DFT results

Task: estimate the r2SCAN+U result for BiCo2BP2O10 [P21/m] (at 300 K).
Answer: cutoff frequency for 50% of the phonon heat transport 51 cm-1 and cutoff frequency for 90% of the phonon heat transport 182 cm-1

Task: estimate the r²SCAN result for kyanite-type Al2GeO5 (for T = 300 K).
Answer: cutoff frequency for 50% of the phonon heat transport 94 cm-1 and cutoff frequency for 90% of the phonon heat transport 178 cm-1

Task: estimate the r2SCAN+rVV10 result for orthorhombic barium thioaluminate [Cccm, #66] (for T = 300 K).
Answer: cutoff frequency for 50% of the phonon heat transport 78 cm-1 and cutoff frequency for 90% of the phonon heat transport 256 cm-1

Task: estimate the r2SCAN+rVV10 result for monoclinic GaMgAgTe3 [Cm, #8] (for T = 300 K).
Answer: cutoff frequency for 50% of the phonon heat transport 22 cm-1 and cutoff frequency for 90% of the phonon heat transport 72 cm-1

Q: What does r²SCAN give for tetragonal RhSrGe3 [I4mm, #107] (for T = 600 K)?
A: The cutoff frequency for 50% of the phonon heat transport is 64 cm-1 and the cutoff frequency for 90% of the phonon heat transport is 134 cm-1.

Q: What does r2SCAN+rVV10 give for trigonal ordered CrSe1.5S0.5 [P3m1, #156] (for T = 300 K)?
A: The cutoff frequency for 50% of the phonon heat transport is 70 cm-1 and the cutoff frequency for 90% of the phonon heat transport is 118 cm-1.

Q: What does r²SCAN give for Y2MoO6 [I41/acd] (at 300 K)?
A: The cutoff frequency for 50% of the phonon heat transport is 157 cm-1 and the cutoff frequency for 90% of the phonon heat transport is 490 cm-1.

Q: What does r2SCAN+rVV10 give for monoclinic Al2Ag2TeSe3 [C2, #5] (for T = 300 K)?
A: The cutoff frequency for 50% of the phonon heat transport is 32 cm-1 and the cutoff frequency for 90% of the phonon heat transport is 112 cm-1.

Task: estimate the r2SCAN+rVV10 result for monoclinic VSe4 [C2/c, #15] (for T = 600 K).
Answer: cutoff frequency for 50% of the phonon heat transport 33 cm-1 and cutoff frequency for 90% of the phonon heat transport 78 cm-1

Q: What does r²SCAN give for monoclinic strontium pyrovanadate [C2/m, #12] (for T = 300 K)?
A: The cutoff frequency for 90% of the phonon heat transport is 176 cm-1.

Task: estimate the r²SCAN result for wurtz-stannite CdLi2SiS4 (for T = 300 K).
Answer: cutoff frequency for 50% of the phonon heat transport 33 cm-1 and cutoff frequency for 90% of the phonon heat transport 101 cm-1

Q: What does r2SCAN+rVV10 give for CaAl2Si2-type BaMg2As2 [P-3m1] (at 600 K)?
A: The cutoff frequency for 50% of the phonon heat transport is 57 cm-1 and the cutoff frequency for 90% of the phonon heat transport is 128 cm-1.

Task: estimate the r²SCAN result for orthorhombic MgCu2F6 [Pnnm, #58] (for T = 300 K).
Answer: cutoff frequency for 50% of the phonon heat transport 61 cm-1 and cutoff frequency for 90% of the phonon heat transport 176 cm-1

Task: estimate the r²SCAN result for orthorhombic Ba2Si5N8 [Pmn21, #31] (for T = 600 K).
Answer: cutoff frequency for 50% of the phonon heat transport 73 cm-1 and cutoff frequency for 90% of the phonon heat transport 545 cm-1